First-principles data

* Gd2O7Ti2 (No. 12): DFT-r2SCAN electrons per atom (filled shells, O 2p) 4.9, band centre from the valence band top (filled shells, O 2p) -1.80 eV
* BiCaFeLaO6 (No. 7): r²SCAN+U (remark: may be too low, without LO-TO splitting) highest phonon frequency 581 cm-1